Calculated properties

Compound; Symmetry; Method; Cell volume [Å³]; Number of formula units Z; Volume per atom [Å³]
Pt2GeSi; P21/m; PBEsol; 124.0; 2; 15.50